Computed values

NiO in P-3m1 by r2SCAN+U -> shear modulus 43 GPa, Young's modulus E 118 GPa [experiment: NiO (Fm-3m): shear modulus 84 GPa (298 K, fully dense), Young's modulus 220 GPa (298 K, fully dense)]
hexagonal B₃Ba₃F₅O₉Sr₄ in #186 by r²SCAN -> shear modulus 38.9 GPa, Young's modulus E 99.6 GPa, ν 0.28, density 4.88 g cm⁻³, B 75.1 GPa, universal anisotropy index A^U 0.08 [experiment: density 4.814 g/cm³ (calculated from X-ray cell, X-ray diffraction)]
rhombohedral C₆H₉AsO₆ in #161 by r2SCAN+rVV10 -> shear modulus 4.3 GPa, Young's modulus E 11.6 GPa, ν 0.34, density 1.91 g cm⁻³, B 12.0 GPa, universal anisotropy index A^U 0.08
monoclinic S₅SeY₆ in #12 by r²SCAN -> shear modulus 46.2 GPa, Young's modulus E 119 GPa, ν 0.29, density 4.95 g cm⁻³, B 93.7 GPa, universal anisotropy index A^U 2.5
Sn4PS2Cl in C2 by r2SCAN+rVV10 -> shear modulus 14 GPa, Young's modulus E 36 GPa
tetragonal AgAl₂LaPt in #129 by r²SCAN -> shear modulus 30.5 GPa, Young's modulus E 83.2 GPa, ν 0.36, density 8.06 g cm⁻³, B 101 GPa, universal anisotropy index A^U 0.90
cubic CrF₆Y in #225 by r2SCAN+U -> shear modulus 40.5 GPa, Young's modulus E 107 GPa, ν 0.31, density 3.12 g cm⁻³, B 95.9 GPa, universal anisotropy index A^U 6.6
Sr5Au2Sn in I4/mcm by r²SCAN -> shear modulus 14.1 GPa, Young's modulus E 36.7 GPa, ν 0.30, density 5.68 g cm⁻³, B 30.0 GPa, universal anisotropy index A^U 0.69
triclinic O₁₁Pd₄Sr₄ in #1 by r²SCAN -> shear modulus 48.1 GPa, Young's modulus E 129 GPa, ν 0.34, density 6.38 g cm⁻³, B 131 GPa, universal anisotropy index A^U 0.91
hexagonal Co₃DyGa₂ in #191 by r²SCAN -> shear modulus 60.0 GPa, Young's modulus E 157 GPa, ν 0.30, density 9.01 g cm⁻³, B 134 GPa, universal anisotropy index A^U 0.05
PbO2 in I4/m by r²SCAN -> shear modulus 16 GPa, Young's modulus E 45 GPa
monoclinic Ca₂O₄V in #14 by r2SCAN+U -> shear modulus 37.5 GPa, Young's modulus E 99.8 GPa, ν 0.33, density 3.51 g cm⁻³, B 93.7 GPa, universal anisotropy index A^U 1.4
cubic B₁₂Be₄Zn₃ in #223 by r²SCAN -> shear modulus 68 GPa, Young's modulus E 173 GPa
orthorhombic Al₅Rh₆Zr in #65 by r²SCAN -> shear modulus 77.1 GPa, Young's modulus E 206 GPa, ν 0.33, density 8.32 g cm⁻³, B 205 GPa, universal anisotropy index A^U 1.7
tetragonal CaGeP in #129 by r²SCAN -> shear modulus 25.3 GPa, Young's modulus E 65.5 GPa, ν 0.29, density 3.49 g cm⁻³, B 53.0 GPa
tetragonal In₄IrPd₂ in #139 by r²SCAN -> shear modulus 31.6 GPa, Young's modulus E 87.5 GPa, ν 0.39, density 10.7 g cm⁻³, B 129 GPa, universal anisotropy index A^U 3.1
orthorhombic Au₂Sr in #74 by r²SCAN -> shear modulus 21 GPa, Young's modulus E 56 GPa
tetragonal Al₂AsLiSe₂ in #119 by r2SCAN+rVV10 -> shear modulus 25 GPa, Young's modulus E 65 GPa
cubic AlInPd₂ in #225 by r²SCAN -> shear modulus 34 GPa, Young's modulus E 94 GPa
tetragonal CuTi₄Zr in #123 by r²SCAN -> shear modulus 46.9 GPa, Young's modulus E 124 GPa, ν 0.32, density 5.56 g cm⁻³, B 115 GPa, universal anisotropy index A^U 0.86
rhombohedral MgPt₄Sc₂Y in #166 by r²SCAN -> shear modulus 34.9 GPa, Young's modulus E 95.1 GPa, ν 0.36, density 11.2 g cm⁻³, B 107 GPa, universal anisotropy index A^U 1.3
KLiBa2B12Se2 in Imm2 by r²SCAN -> shear modulus 62 GPa, Young's modulus E 143 GPa
monoclinic Ag₄Se₅Te in #6 by r2SCAN+rVV10 -> shear modulus 11 GPa, Young's modulus E 31 GPa
orthorhombic Ga₅Ir₂Sr in #71 by r²SCAN -> shear modulus 34.7 GPa, Young's modulus E 89.8 GPa, ν 0.29, density 9.06 g cm⁻³, B 71.1 GPa, universal anisotropy index A^U 0.38